* FeGd3O6 (Cmc21, No. 36): r²SCAN+U mean atoms-in-molecules (AIM) basin volume for Gd 14.5 Å3, mean atoms-in-molecules (AIM) basin volume for Fe 10.2 Å3, mean atoms-in-molecules (AIM) basin volume for O 14.2 Å3